Computed values

## boron nitride (P-6m2)
rev-vdW-DF2 results
cell volume (4 atoms): 35.65 Å³

## MgZnI$_2$ (P6$_3$/mmc)
DFT-r2SCAN results
cell volume: 345.6 Å³
number of formula units Z: 2

## SiGe (Iba2)
PET-OMAD-S (machine-learned potential) results
cell volume: 308.2 Å³
number of atoms in the cell: 16
volume per atom: 19.26 Å³

## Sr(N3)2 (P21/m)
r2SCAN+rVV10 results
cell volume (Z = 2): 195.6 Å³